## monoclinic Ba3Pt2O7 (Cc)
r²SCAN+rVV10 results
unit cell volume (96 atoms): 1528 Å³

## CaIrGaSi (R3m)
DFT-r2SCAN results
unit cell volume (hexagonal axes): 235.8 Å³
number of atoms in the cell: 12
volume per atom: 19.65 Å³

## monoclinic InAsOF5 (C2/m)
DFT-PBEsol results
unit cell volume (32 atoms): 473.8 Å³

## tetragonal AgCu2SbTe4 (I-42m)
MACE-MPA-0 (machine-learned potential) results
unit cell volume (Z = 2): 487.5 Å³

## trigonal Sc2SiH2 (P-3m1)
DFT-r2SCAN results
unit cell volume (Z = 1): 65.70 Å³
volume per atom: 13.14 Å³

## tetragonal TiOF (P4/mmm)
DFT-r2SCAN results
unit cell volume: 32.22 Å³
number of atoms in the cell: 3
volume per atom: 10.74 Å³

## orthorhombic TiRuIrPt (Pmmm)
DFT-r2SCAN results
unit cell volume: 57.44 Å³
number of formula units Z: 1

## tetragonal Ta14Nb4W6GeS3 (P4mm)
DFT-PBEsol results
unit cell volume: 467.9 Å³
number of atoms in the cell: 28

## orthorhombic SnS2 (Pna2_1)
PBEsol+D3(BJ) results
remark: doubtful: it relaxed to a cell whose proportions differ from the given one's by over 8%
unit cell volume: 291.6 Å³
number of formula units Z: 4

## trigonal ZrTaGaC (P3m1)
DFT-HSE06 results
unit cell volume (16 atoms): 245.2 Å³

## trigonal Hg4SeTe3 (P3m1)
DFT (LDA) results
unit cell volume (8 atoms): 257.8 Å³

## tetragonal NaBeP (P4/nmm)
LAK results
unit cell volume: 93.12 Å³
number of atoms in the cell: 6
volume per atom: 15.52 Å³

## orthorhombic PbS2 (Pnnm)
AM05 results
unit cell volume: 166.7 Å³
number of formula units Z: 2

## Zr4NO (I41md)
MACE-MPA-0 (machine-learned potential) results
unit cell volume: 393.0 Å³
number of formula units Z: 4
volume per atom: 16.37 Å³

## rhombohedral InAl4P5 (R3m)
GFN1-xTB (tight binding) results
unit cell volume (hexagonal axes, 30 atoms): 674.2 Å³

## monoclinic Y2NiVO6 (P2_1/c)
DFT-r2SCAN results
unit cell volume (20 atoms): 219.2 Å³
volume per atom: 10.96 Å³

## rhombohedral ThNbN3 (R3c)
DFT-r2SCAN results
unit cell volume (hexagonal axes, Z = 6): 402.3 Å³
volume per atom: 13.41 Å³

## monoclinic CsH2PO4 (P2_1/m)
revPBE+D3 results
unit cell volume: 240.5 Å³
number of atoms in the cell: 16
volume per atom: 15.03 Å³

## orthorhombic CoPt2Ni (Pmm2)
DFT-PBE results
unit cell volume (4 atoms): 54.07 Å³

## tetragonal Hf2MnCu (P4/mmm)
DFT-r2SCAN results
unit cell volume (4 atoms): 69.20 Å³
volume per atom: 17.30 Å³

## Sr2PbTiO6 (P21/c)
DFT-r2SCAN results
unit cell volume: 265.0 Å³
number of formula units Z: 2

## orthorhombic Ba2Rh4Si5 (Cmcm)
DFT-r2SCAN results
unit cell volume: 832.9 Å³
number of atoms in the cell: 44

## cubic ScNiCuSn (F-43m)
DFT-r2SCAN results
unit cell volume: 248.7 Å³
number of formula units Z: 4

## cubic CoMn (Pm-3m)
DFT-PBEsol results
unit cell volume: 22.18 Å³
number of atoms in the cell: 2